r2SCAN meta-GGA run on NiGe in P6/mmm finished: total magnetic moment = 0.00 μB/formula unit
r2SCAN meta-GGA run on LaCo4B4 in P42/n finished: total spin moment per formula unit = 3.00 μB
r2SCAN meta-GGA run on K2ZnP in R-3m, #166 finished: total magnetization per formula unit = 0.00 Bohr magnetons
r2SCAN+rVV10 run on Y4TiF16 in P21, #4 finished: magnetic moment = 0.00 μB/formula unit
DFT (PBEsol) run on Mn2AgSnS4 in I-42m, #121 finished: total moment μ_tot = 0.00 μB per formula unit
r2SCAN meta-GGA run on Fe3Pt2Ni5 in P3m1 (remark: another spin order may be lower) finished: total spin moment = 12.57 μB/formula unit
r2SCAN+rVV10 run on FeSe in P2/c finished: net magnetic moment = 0.00 μB/formula unit
r2SCAN+U run on RbMnF5 in Immm, #71 finished: magnetic moment = 0.00 μB/formula unit
r2SCAN+rVV10 run on RbIn9As8Te2 in I-4m2, #119 finished: total magnetic moment per formula unit = 0.00 μB
r2SCAN+rVV10 run on NaNb2TeSe3 in P3m1, #156 (remark: the magnetic order is undecided) finished: total magnetic moment per formula unit = 0.00 μB
r2SCAN meta-GGA run on Tb2Ir2Sn in C2/c, #15 (remark: 4f moments left out) finished: net magnetic moment = 0.00 μB/formula unit
r2SCAN meta-GGA run on CdMnSeTe in Cm, #8 finished: magnetic moment per formula unit = 0.00 μB
r2SCAN meta-GGA run on TiGe in Pnma, #62 finished: total magnetization per formula unit = 0.00 Bohr magnetons
DFT (PBE) run on Sc5NiSi4 in Cmcm finished: net moment = 0.00 μB/formula unit
r2SCAN meta-GGA run on SrCo2PtO6 in Cmmm, #65 finished: total magnetic moment per formula unit = 1.67 μB
r2SCAN+rVV10 run on SrCaCr2O4 in P4/mmm finished: net magnetic moment = 0.00 μB/formula unit